Calculated properties

Ga5Pt2Gd (space group Immm) by r²SCAN (remark: the magnetic order is undecided) -> total spin moment 0.00 μB per formula unit
RuTiGe (space group Ima2) by r²SCAN -> magnetic moment 0.00 μB per formula unit
U3Si2C2 (space group I4/mmm) by LDA -> total spin moment per formula unit 3.01 μB
ReMoS4 (space group P-6m2) by vdW-DF -> total magnetic moment 0.48 μB/formula unit
CuRb2I2Cl2 (space group Cmce) by r²SCAN+U+rVV10 -> total magnetic moment 0.00 μB per formula unit
europium titanate (EuTiO3) (space group Pm-3m) by PBEsol (remark: in its own antiferromagnetic order) -> magnetic moment per formula unit 0.00 μB
Ho3S4 (space group Cmmm) by r²SCAN (remark: 4f moments left out) -> net magnetic moment 0.00 μB per formula unit
IrZrSi (space group Pnma) by r²SCAN -> net magnetic moment 0.00 μB/formula unit